We ran r2SCAN+rVV10 on Sb1 Te2 Ti1 [No. 164] and found that its net magnetic moment is 0.00 μB per formula unit.
When Br2 In1 Na1 [No. 123] is calculated with r2SCAN+rVV10, the net magnetic moment is 0.00 μB per formula unit.
When Co1 Mo1 O6 Y2 [No. 148] is calculated with r2SCAN (remark: not the ground state), the net magnetic moment is 3.59 μB per formula unit.
When Ga1 O4 Ta1 [No. 60] is calculated with HSEsol, the net magnetic moment is 0.00 μB per formula unit.
When Hf1 O5 Y2 [No. 15] is calculated with HSE06, the net magnetic moment is 0.00 μB per formula unit.
When MnCu4ZnGaSn [P4/mmm] is calculated with TM (remark: another spin order may be lower), the net magnetic moment is 3.76 μB per formula unit.
When KMn3FeO8 [Cm] is calculated with r2SCAN+U, the net magnetic moment is 0.00 μB per formula unit.
We ran r2SCAN+U on Au1 Mn1 O6 Pa1 [No. 102] and found that its net magnetic moment is 0.00 μB per formula unit.
We ran optB88-vdW on Sb1 Se4 V1 [No. 187] (remark: another spin order may be lower) and found that its net magnetic moment is 0.91 μB per formula unit.
We ran PBEsol on Ag3 Au1 Cr2 Pd2 [No. 69] (remark: another spin order may be lower) and found that its net magnetic moment is 8.37 μB per formula unit.
When O9 Pb2 V3 [No. 9] is calculated with r2SCAN+U, the net magnetic moment is 0.00 μB per formula unit.
We ran r2SCAN+U+rVV10 on Ba1 Co2 O3 [No. 36] and found that its net magnetic moment is 0.00 μB per formula unit.
When KAsF4 [P21] is calculated with r2SCAN, the net magnetic moment is 0.00 μB per formula unit.
We ran PBE on Os2 Si1 V1 [No. 225] and found that its net magnetic moment is 0.00 μB per formula unit.
When Co5 Si3 U1 [No. 123] is calculated with rev-vdW-DF2 (remark: another spin order may be lower), the net magnetic moment is 4.6 μB per formula unit.
We ran rMS-RPBEl on UCuSb2 [P4/nmm] (remark: another spin order may be lower) and found that its net magnetic moment is 2.39 μB per formula unit.
We ran PBEsol on Co3 Ti4 [No. 148] and found that its net magnetic moment is 1.23 μB per formula unit.
We ran r2SCAN on Al1 F4 S1 Sc1 [No. 123] and found that its net magnetic moment is 0.00 μB per formula unit.
We ran r2SCAN on Be1 P2 Si2 [No. 141] and found that its net magnetic moment is 0.00 μB per formula unit.
We ran r2SCAN+rVV10 on Co2Pt3Cu [P4/mmm] and found that its net magnetic moment is 5.11 μB per formula unit.
We ran r2SCAN on Nb1 O4 Ti1 [No. 65] and found that its net magnetic moment is 0.85 μB per formula unit.
When B2 NiMn is calculated with PBEsol, the net magnetic moment is 4.31 μB per formula unit.
We ran r2SCAN on Ge5 La3 [No. 155] and found that its net magnetic moment is 0.00 μB per formula unit.
When Fe2 Pb1 Si1 [No. 123] is calculated with WC (remark: another spin order may be lower), the net magnetic moment is 3.36 μB per formula unit.
We ran PBE on Al1 Fe1 La2 O6 [No. 123] (remark: doubtful; another spin order may be lower) and found that its net magnetic moment is 2.44 μB per formula unit.
When B4 Sb1 Sc3 [No. 187] is calculated with r2SCAN, the net magnetic moment is 0.00 μB per formula unit.
When Ge2 Pt2 U1 [No. 139] is calculated with r2SCAN-L, the net magnetic moment is 0.00 μB per formula unit.
When Cl1 Cr1 F1 I1 [No. 70] is calculated with r2SCAN+U, the net magnetic moment is 0.00 μB per formula unit.
We ran r2SCAN+U+rVV10 on Br6 Mo1 Nb1 [No. 162] and found that its net magnetic moment is 0.00 μB per formula unit.
When Cl5 Cs3 Cu1 [No. 72] is calculated with r2SCAN+rVV10, the net magnetic moment is 1.00 μB per formula unit.
When Ba3PtSb2 [Pnma] is calculated with r2SCAN, the net magnetic moment is 0.00 μB per formula unit.
We ran PBE on N2 Nb1 V1 [No. 123] (remark: another spin order may be lower) and found that its net magnetic moment is 1.03 μB per formula unit.